Calculated properties

| Crystal | Symmetry | Method | Lightness in the CIE L*a*b* color space | a* (CIELAB colour) | b* value | C* |
|---|---|---|---|---|---|---|
| AgLa | Cmcm | r2SCAN | 79 | 3 | 10 | 11 |
| AlNbMn2 | P4/mmm | r2SCAN | 75 | 1 | -2 | 3 |